| formula | space group | functional | result |
|---|---|---|---|
| Au3In | P4/mmm | PET-OMAD-S (machine-learned potential) | unit cell volume (4 atoms) 72.93 Å³ |
| tetragonal Ge$_{3}$O$_{8}$Pt | #113 | DFT (r2SCAN) | unit cell volume (Z = 2) 233.0 Å³ |
| tetragonal La$_{4}$Pd$_{3}$Pt$_{3}$Y$_{2}$ | #139 | DFT (r2SCAN) | conventional cell volume (Z = 2) 560.6 Å³ |
| trigonal AlGa$_{2}$N$_{3}$ | #156 | DFT (r2SCAN) | unit cell volume 66.54 Å³; number of formula units Z 1 |
| Au2CdSiS3Te | Cm | hybrid DFT (HSE06) | unit-cell volume 391.0 Å³; number of formula units Z 2; volume per atom 24.43 Å³ |
| cubic IrMnSnTi | #216 | DFT-PBEsol | unit cell volume (16 atoms) 233.8 Å³ |
| SnTiO4 | P-3m1 | SevenNet-0 (machine-learned potential) | conventional cell volume 652.9 Å³; number of formula units Z 4 |
| orthorhombic O$_{3}$W | #72 | r²SCAN+rVV10 | cell volume (32 atoms) 430.7 Å³ |